Simulation summary

Task: estimate the r2SCAN result for GeNi<sub>14</sub>Rh [Amm2, orthorhombic].
Answer: calculated band gap 0.00 eV

Task: estimate the r2SCAN result for AlBiNi<sub>2</sub>Zr<sub>2</sub> [I-42d, tetragonal].
Answer: hole–LO-phonon Fröhlich coupling α<sub>h</sub> 0.315, stabilisation energy of the hole polaron 9.7 meV and effective LO phonon energy ħω_LO 31 meV

Task: estimate the r2SCAN result for Cs<sub>2</sub>F<sub>4</sub>O<sub>2</sub>Ru [C2/m, monoclinic].
Answer: magnitude of the Ru quadrupole coupling constant 142 MHz, highest NQR transition frequency for Ru 42.6 MHz, oxygen electric field gradient (V<sub>zz</sub>) -7.92 ×10²¹ V/m², (V<sub>xx</sub> − V<sub>yy</sub>)/V<sub>zz</sub> at the O site 0.02, magnitude of the O quadrupole coupling constant 4.90 MHz and highest NQR transition frequency for O 1.47 MHz

Task: estimate the HSE06 result for N<sub>2</sub>O<sub>3</sub>Ti<sub>3</sub> [Cmcm, orthorhombic].
Answer: lattice thermal conductivity along the a axis at 300 K from the Boltzmann transport equation with HSE06 10.92 W/m-K, phononic thermal conductivity κ<sub>ph</sub> parallel to the crystallographic b axis at 300 K from the BTE at the HSE06 level 8.93 W/m-K, lattice thermal conductivity along the c axis at 300 K (BTE, HSE06) 11.08 W/m-K, phonon mean-free-path at a normalised accumulated thermal conductivity of 0.5 at 300 K (Peierls–Boltzmann equation, HSE06) 59.6 nm, directionally averaged lattice thermal conductivity κ<sub>L</sub> of the isotopically pure crystal at 300 K from the HSE06 phonon BTE 10.34 W/m-K and four-phonon scattering rate normalized to the total rate for heat-carrying phonons at 300 K (BTE at the HSE06 level) 8.0 %